{"compound": "orthorhombic CrF7K2Ni", "space_group": "Imma, no. 74", "method": "DFT (r2SCAN)", "remark": "another spin order may be lower", "total magnetic moment per formula unit [μB]": 5.00}
{"compound": "Fe2Ga2Se5", "space_group": "P-3m1", "method": "BEEF-vdW", "remark": "not the ground state", "total magnetic moment per formula unit [μB]": 7.42}
{"compound": "tetragonal Hf4Ir5Os2Si6", "space_group": "I4/mmm, no. 139", "method": "DFT (r2SCAN)", "total magnetic moment per formula unit [μB]": 0.00}
{"compound": "trigonal MoReS3Te", "space_group": "P3m1, no. 156", "method": "PBE+D3(BJ)", "total magnetic moment per formula unit [μB]": 0.26}